| compound | symmetry | system | observed | functional | remark | result |
|---|---|---|---|---|---|---|
| (103) Al4Cr3 surface | I4/mmm | a half-occupied layer of Cr termination above Cr and Al | - | r2SCAN | - | azimuthally averaged tensile surface stress 1.3 N/m |
| monazite-type BiPO4 | P21/c | C on O's site, site 4e at 0.35 0.6 0.04, in the growth that favours it most | - | r2SCAN with HSE06 band edges | further charges may be stable | energy of formation for net charge -2 with the electron chemical potential at the VBM 9.69 eV |
| amorphous zinc boron silicon oxide (Zn0.4B0.37Si0.23O1.415) | - | - | - | r2SCAN with HSE06's shift | a learned potential made the glass | refractive index at 633 nm 1.646 |
| Heusler Co2TiSn | Fm-3m | - | - | r2SCAN | - | real part ε1 of the complex permittivity for 633 nm light 35; imaginary dielectric function ε2(633 nm) 21 |
| Hg3MgS4 | P-43m | - | - | r2SCAN+rVV10 shifted to the HSE06 gap | - | linear absorption coefficient (direct transitions, 589 nm) 7.3 per μm; limiting efficiency of a 0.5-micrometre-thick solar cell based on the direct absorption spectrum 32.6 % |
| Ta4VCN4 | P3m1 | - | - | rSCAN | - | electronic DOS in a window of about ±0.2 eV centered on the Fermi energy 0.321 states/eV per atom |
| RbCN | Pmmn | - | RbCN (Fm-3m): formation enthalpy -117 kJ/mol (298.15 K) | LDA | - | formation energy per atom -0.24 eV per atom |
| Pt4Ni3Cr | I4/mmm | - | - | r2SCAN | - | mean atomic volume 13.4 Å^3/atom |
| SrGeO3 | Pm-3m | holes | - | r2SCAN + SOC | The undoped crystal's own electrons and holes change the coefficient by 10 μV/K or more up to 10¹⁹ per cm³ at 900 K, and the second set's often at heavier doping and lower temperature too. Those values hang on the gap, and on giving electrons and holes the same relaxation time. r2SCAN usually makes a gap too narrow. HSE06 gives these bands a gap of 2.01 eV | S at carrier concentration 1e+18 cm⁻³ and T = 900 K 276 uV/K; S at carrier concentration 1e+19 cm⁻³ and T = 900 K 626 uV/K; S at carrier concentration 1e+20 cm⁻³ and T = 900 K 438 uV/K; S at carrier concentration 1e+21 cm⁻³ and T = 900 K 243 uV/K |
| UPO5H | Cmce | - | - | r2SCAN+U shifted to the HSE06 gap | - | direct absorption onset at α = 1 μm⁻¹ 3.35 eV; calculated absorption onset energy minus bandgap 0.09 eV; direct absorption onset at α = 10 μm⁻¹ 5.70 eV; linear absorption coefficient (direct transitions, 589 nm) 0.00 per μm; limiting efficiency of a 0.5-micrometre-thick solar cell based on the direct absorption spectrum 1.3 % |
| TaRhIr2 | P4/mmm | 193Ir Mössbauer spectrum | - | r2SCAN | - | Ir IS vs. Ir metal 0.68 mm/s |
| BaSnSeTe | Pmm2 | - | - | OFR2 | - | calculated minimum direct energy gap 0.685 eV |
| calcium monoaluminate | P21 | - | - | r2SCAN+rVV10 | - | magnetic moment per atom 0.00 μB/atom |
| CuCa2Ge2 | C2/m | - | - | PET-OMAD-S (machine-learned potential) | - | lowest zone-centre optic mode frequency (negative when imaginary) 83.01 cm-1 |
| amorphous aluminum zirconium yttrium oxide (Al0.68Zr0.2Y0.12O1.6) | - | - | - | r2SCAN+rVV10 | a learned potential made the glass | mass per unit volume 3.957 g/cm³; Young's modulus 132.039 GPa; ⟨CN_cation⟩ 5.036; average bond length 1.953 Å; ΔE_form -3.396 eV per atom |
| Os2Nd | P63/mmc | - | - | r2SCAN | - | ε″ (interband, 0.5 eV) 66; ε″ (interband, 0.75 eV) 67; ε″ (interband, 1 eV) 52; ε″ (interband, 1.25 eV) 42; ε″ (interband, 1.5 eV) 40; ε″ (interband, 2 eV) 34 |